Computed values

compound	space group	functional	result
Ba2CaScSb2	P-4m2	r2SCAN meta-GGA	unit cell volume 211.1 Å³; number of formula units Z 1; volume per atom 35.19 Å³
Ti2PtNiSi2	R3m	SCAN+rVV10	unit cell volume (hexagonal axes) 275.2 Å³; number of formula units Z 3